| Crystal | Symmetry | System | Method | Remark | ΔEf [eV] |
|---|---|---|---|---|---|
| triclinic SrAu11Cu | #2 | neutral gold vacancy (next to 8 Au and 2 Cu), relative to the pure elements, supercell of 26 atoms | DFT (PBEsol) | - | 1.0 |
| orthorhombic MnFe6Ga6 | #71 | neutral gallium vacancy (10-fold site), relative to the pure elements, supercell of 26 atoms | hybrid DFT (HSE06) | doubtful: it includes the strain energy of another functional's geometry | 1.9 |
| orthorhombic Ca2PtO4 | #65 | neutral calcium vacancy, relative to the pure elements, supercell of 28 atoms | DFT (PBEsol) | doubtful | 7.3 |
| monoclinic RhAu2Bi4 | #12 | neutral gold-on-rhodium antisite defect, relative to the pure elements, supercell of 28 atoms | DFT (LDA) | doubtful: it includes the strain energy of another functional's geometry | 0.3 |